Computed values

Crystal & Space group & System & Functional & Remark & Result \\
\hline
AuCu3/β-Ga2O3(-201) metal-semiconductor junction & - & - & r2SCAN meta-GGA & - & interface energy 1.49 J m⁻² \\
Ta4RuRh5 & P-1, No. 2 & - & r2SCAN meta-GGA & - & ρλ product along the least favorable axis 21.5 ×10⁻¹⁶ Ω m² \\
Sc3AlO & Pm-3m, No. 221 & - & r2SCAN meta-GGA & - & unscreened Drude plasma energy 3.72 eV; position of the lowest plasmon resonance 4.66 eV; energy width of the transparent range above the plasmon 0.00 eV; solar absorptance of an opaque sample 48 %; daylight transmission at 10 nm thickness 18 %; mean imaginary dielectric constant ε₂ due to interband transitions at wavelengths of 800 to 2500 nm 10 \\
delafossite CoPdO2 & - & - & rVV10 & - & C33 498 GPa; C44 56.0 GPa; C66 92.0 GPa \\
AsTeSe3 & P2_1/m, No. 11 & (113) face & r2SCAN+rVV10 & - & surface energy σ 0.08 J m⁻² \\
V2IrCoGe2 & Pm & W substituting for V (site 2 of 8), 1 in 16 & r2SCAN meta-GGA & - & energy of substitution 1.40 eV \\
Rb2Pt(CN)4 & Imma, No. 74 & O_N, Wyckoff position 8i (0.22, 0.25, 0.97) & r2SCAN with HSE06 band edges & - & ZPL position for hole capture by a center of charge 0 2.46 eV; relaxation energy for hole capture in charge state 0 0.47 eV; average vibrational quantum for hole capture by a center of charge 0 126 meV; classical energy barrier for hole capture by multiphonon emission at charge 0 2.09 eV; emission maximum assuming radiative hole capture by a center of charge 0 1.99 eV \\
Sn3GeSe4 & Pm, No. 6 & - & r2SCAN and r2SCAN+rVV10 & - & maximum Pockels coefficient r_max 3.68 pm/V; max. electro-optic FOM (n³r) 203 pm/V; max. EO figure of merit n³r/εr (εr parallel to the field) 7.25 pm/V \\
AlGa3P3Sb & P3m1, No. 156 & - & DFT (PBEsol) & - & wavenumber of the lowest-lying optical phonon at the Brillouin zone centre (negative if imaginary) 41.47 cm^-1; isotropic average of the lattice thermal conductivity tensor at room temperature 19.08 W m-1 K-1; κL perpendicular to c at room temperature 23.84 W m-1 K-1; mean κ_lat of the monoisotopic crystal at room temperature 19.47 W m-1 K-1 \\
C22H18Br2N2O8 & C2/m, No. 12 & - & r2SCAN+rVV10 & - & hole effective mass along c 8.5 m₀; mh* along b 35 m₀ \\
Pt3SeS3Te2 & P3m1, No. 156 & P3m1 atomic arrangement with 17% mixed pairs & rev-vdW-DF2 & - & computed band gap Eg 0.00 eV \\
Hf4AuC2N & R-3m, No. 166 & - & r2SCAN meta-GGA & - & electronic DOS at the Fermi energy 0.38 per eV per atom \\
Mn2C & Pnnm, No. 58 & uniaxial [010] strain of +0.8% & PBEsol+DMFT & - & maximum long-time d-shell magnetic moment in the paramagnetic phase 1.022 μ_B; largest instantaneous d-shell magnetic moment 2.200 μ_B; quasiparticle mass enhancement 2.274 \\
La2MgRuC & P4/mmm & - & r2SCAN meta-GGA & - & modulus of the magnesium nuclear quadrupole coupling e²Qq/h 4.15 MHz; frequency of the uppermost Mg NQR line 1.24 MHz; Vzz at the Ru nucleus -24.8 ×10²¹ V/m²; (Vxx − Vyy)/Vzz at the Ru site 0.00; modulus of the ruthenium nuclear quadrupole coupling e²Qq/h 276 MHz; frequency of the uppermost Ru NQR line 82.8 MHz \\
SmNiSb2 & P4/nmm, No. 129 & - & r2SCAN meta-GGA & - & DOS at the Fermi level (SOC included) 0.57 per eV per atom \\
ScInN2 & Pmma, No. 51 & - & DFT (PBEsol) & doubtful & ε(0) 26.4 \\
Ta4CoP & P4/mcc & - & r2SCAN meta-GGA & - & average Ta Bader charge 0.71 e; average Co Bader charge -1.38 e; average P Bader charge -1.46 e \\
Ca2Al2O5 & Fmmm & - & HSE06 hybrid DFT & - & computed minimum direct band gap 5.16 eV; computed band gap with SOC 5.16 eV \\
YMnInS3 & Cmcm & - & r2SCAN meta-GGA & - & computed minimum direct band gap 1.82 eV \\
ScNb4Mn5 & P4/mmm, No. 123 & - & r2SCAN meta-GGA & - & average Sc Bader charge 1.23 e; average Nb Bader charge 0.62 e; average Mn Bader charge -0.74 e \\
Ti8CN & Fm-3m, No. 225 & - & HSE06 hybrid DFT & - & wavenumber of the lowest-lying optical phonon at the Brillouin zone centre (negative if imaginary) -167.8 cm^-1 \\
Sr2Ca2Fe6Ru2GeSi7 & P4mm & - & r2SCAN meta-GGA & the magnetic order is undecided & magnetization M 0.00 μ_B/atom \\
Y4C7 & P21/c & - & HSE06 + spin-orbit coupling & - & intrinsic S(300 K) along the σ_max axis -341 μV K⁻¹; intrinsic S(600 K) along the σ_max axis -208 μV K⁻¹; intrinsic S(900 K) along the σ_max axis -171 μV K⁻¹; intrinsic Seebeck coefficient along the second most conductive axis at room temperature 187 μV K⁻¹; intrinsic Seebeck coefficient along the second most conductive axis at 600 K 130 μV K⁻¹; intrinsic Seebeck coefficient along the second most conductive axis at 900 K 93 μV K⁻¹ \\
PSF3 & P2_1/c, No. 14 & - & r2SCAN+rVV10 & - & E above hull 6 meV/atom; atomisation energy per atom 3.98 eV per atom; theoretical density 2.20 g/cc \\